Ga3Al2P3As2 [Imm2, orthorhombic]
functional: HSE06 hybrid DFT
volume: 21.4 A^3/atom

BaCaPb [Pnma, orthorhombic], at 4 GPa
functional: r2SCAN meta-GGA
volume: 34.7 A^3/atom